DFT results

r²SCAN+rVV10 run on W(110) bonded to PtCoO2(11−20) (delafossite structure) finished: interfacial separation = 1.88 Å